Simulation summary

r²SCAN predicts that Mg4Sn2Bi [P21/m] has an E above hull of 163 meV/atom, a cohesive energy of 2.33 eV per atom, an electronic DOS g(EF) of 0.41 per eV per atom, a band value of the electronic specific heat coefficient of 6.79 mJ/(mol K²), a mass per unit volume of 5.20 g/cm³ and a ΔHf (incl. SOC) of -0.090 eV per atom.